crystal  symmetry  method  Yb 5d partial density of states at the Fermi level per eV per Yb atom  Yb 4f partial density of states at the Fermi level per eV per Yb atom  Au 5d partial density of states at the Fermi level per eV per Au atom  Sn 5s partial density of states at the Fermi level per eV per Sn atom  Sn 5p partial density of states at the Fermi level per eV per Sn atom
orthorhombic YbAuSn  Imm2  DFT-r2SCAN  0.15  1.51  0.040  0.010  0.17